Na3Ca3InP4 (space group P63mc), (10-10) surface, ending in Ca over 2 Na by DFT (r2SCAN) => surface energy γ 0.48 J/m^2
Na3RuH7 (space group P42/mnm), (101) surface by DFT (r2SCAN) => surface energy γ 0.31 J/m^2
o-MgB12C2(101) surface by DFT (r2SCAN) => surface energy γ 2.60 J/m^2
TiNi3Zn4(10-11) surface (space group R-3m), no spin by DFT (PBEsol) => surface energy γ 1.38 J/m^2
Co2FeAl (space group Fm-3m), (111) surface, ending in half a plane of Fe over Co by DFT (r2SCAN) => surface energy γ 3.08 J/m^2
Mn2Al13(111) surface (space group P-1) by DFT (r2SCAN) (remark: perhaps lowered by a distortion) => surface energy γ 1.19 J/m^2
Ba2Ca2Bi2O(100) surface (space group I4/mmm), Ba2Ca2Bi2O-terminated, with Ba2Ca2Bi2O beneath by r2SCAN+rVV10 => surface energy γ 1.01 J/m^2
Lu2TiO5(320) surface (space group Ama2) by DFT (r2SCAN) => surface energy γ 1.05 J/m^2
FeCoB2(112) surface (space group Pmc21) by DFT (r2SCAN) => surface energy γ 2.42 J/m^2
VRhAs(210) surface (space group Pnma), As-terminated, with V beneath by DFT (r2SCAN) => surface energy γ 1.47 J/m^2
In8Ge6O20(BO4)(PO4) (space group P1), (110) surface by DFT (r2SCAN) (remark: may be polar) => surface energy γ 1.09 J/m^2
L21 Fe2TiGa(110) surface by DFT (r2SCAN) => surface energy γ 1.79 J/m^2
ScPo(10-10) surface (space group P63/mmc) by DFT (r2SCAN) => surface energy γ 0.52 J/m^2
KNa2YBr6(10-14) surface (space group R3) by r2SCAN+rVV10 => surface energy γ 0.28 J/m^2
ZrIr4Zn(113) surface (space group P4/mmm) by DFT (r2SCAN) => surface energy γ 2.27 J/m^2
Zn5S2SeTe2(010) surface (space group Cm), 6.0 Å film by PET-MAD-S 1.6 (machine-learned potential) => surface energy γ 0.42 J/m^2
fluorite NpO2(311) surface, 8.0 Å film by PBEsol+SOC => surface energy γ 1.70 J/m^2
Nb3Al2C(100) surface (space group P4132), Nb-terminated, with Al beneath by DFT (r2SCAN) => surface energy γ 2.77 J/m^2
Mn2CoB2 (space group Cmmm), (010) surface by DFT (r2SCAN) => surface energy γ 2.78 J/m^2
rock-salt PaN(211) surface by r2SCAN+rVV10 => surface energy γ 2.56 J/m^2
RbClO4(210) surface (space group Pnma) by r2SCAN+rVV10 => surface energy γ 0.22 J/m^2
Ba2PrPt (space group P4/nmm), (001) surface by r2SCAN+rVV10 => surface energy γ 0.40 J/m^2
Ir4PtAl5(110) surface (space group P4/mmm), 8.3 Å film by PET-OMAD-S (machine-learned potential) => surface energy γ 1.76 J/m^2
P4S3(210) surface (space group Pnma) by r2SCAN+rVV10 => surface energy γ 0.14 J/m^2
Be2Ge2As3P(101) surface (space group C2) by r2SCAN+rVV10 => surface energy γ 1.17 J/m^2
BaSrAuGe2Si (space group Fmmm), (111) surface, ending in AuGe over BaSr by DFT (r2SCAN) => surface energy γ 0.64 J/m^2
V2CrCo(110) surface (space group P4/mmm), 6.1 Å film by PET-OMat-S (machine-learned potential) => surface energy γ 2.68 J/m^2
ordered Mg0.25Zn0.75O(110) surface (space group Cmcm), 11.0 Å film by DFT (LDA) (remark: doubtful: it includes the strain energy of another functional's geometry) => surface energy γ 0.93 J/m^2
Mo2NCl7(10-1) surface (space group P-1), terminated by half a plane of N, with 2 Cl, 2 Cl, MoCl2, Mo, 2 Cl, Mo, MoCl2, 2 Cl, 2 Cl, 2 N, 2 Cl, 2 Cl, MoCl2 and Mo beneath by r2SCAN+U+rVV10 => surface energy γ 0.29 J/m^2
VPt4(110) surface (space group I4/m), 13.0 Å film by rMS-RPBEl (remark: doubtful: it includes the strain energy of another functional's geometry) => surface energy γ 2.37 J/m^2
Ta4NiP(100) surface (space group P4/mcc), terminated by half a plane of P, with Ta beneath by DFT (r2SCAN) => surface energy γ 2.54 J/m^2
TiVSn(001) surface (space group I4/mmm), 14.3 Å film by DFT (PBEsol) => surface energy γ 1.04 J/m^2